Calculated properties

the RPA on a reaction (on r2SCAN's orbitals, with some energies from r2SCAN+rVV10) run on TlGaTe2 (space group I4/mcm, #140) (remark: with the correction of another form of a product) finished: energy needed to release solid Te (RPA) = 0.93 eV per Te atom